With MACE-MPA-0+D3(BJ) (machine-learned potential), we obtain for orthorhombic Sn4Si3GeO16 in #25 a unit cell volume of 248.1 Å³, a number of atoms in the cell of 24 and a volume per atom of 10.34 Å³.
With SevenNet-l3i5 (machine-learned potential), we obtain for orthorhombic WNbO5 in #38 a conventional cell volume of 201.2 Å³ and a number of formula units Z of 2.
With DFT-PBEsol, we obtain for tetragonal Sn2InCu4Sb in #139 a conventional cell volume of 305.2 Å³ and a number of atoms in the cell of 16.
Calculations on CdHg2Zn5Te8 in Pm with Stillinger-Weber (force field) yield a volume of the conventional unit cell of 484.3 Å³ and a number of atoms in the cell of 16.
Calculations on tetragonal BiSrCs in #129 with DFT (LDA) yield a conventional cell volume of 275.4 Å³ and a number of formula units Z of 2.
With PET-OMAD-S (machine-learned potential), we obtain for CuInSSe in R3m a unit cell volume (hexagonal axes, 12 atoms) of 265.0 Å³.
With PET-OMat-S (machine-learned potential), we obtain for orthorhombic VNbTiN3 in #44 a unit-cell volume (Z = 2) of 118.6 Å³.
Calculations on orthorhombic Pt3Ag in #47 with PET-OMAD-S (machine-learned potential) yield a unit cell volume (4 atoms) of 61.32 Å³.